InGa3Se5 (space group I212121)
functional: r2SCAN+rVV10
volume of the conventional unit cell: 922.0 Å³
number of atoms in the cell: 36

EuTi16Ge15O48 (space group R3)
functional: r2SCAN+U+rVV10
volume of the conventional unit cell (hexagonal axes): 3269 Å³
number of formula units Z: 3
volume per atom: 13.62 Å³